We ran r2SCAN+rVV10 on the C7H8BNO2 (010) surface (P2_12_12_1) (outermost layer H (out of H2N), subsurface 2 H (out of H2O), C (out of CH), C2H (out of C3H2), O, CH (out of C3H2), H (out of CH), 2 C, B, H, O (out of H2O), HN (out of H2N) and C) and found that its surface energy σ is 0.18 J/m2.

We ran r²SCAN on HI2K (I4/mcm) (+3% biaxial strain in the (001) plane) and found that its calculated E_gap is 4.29 eV.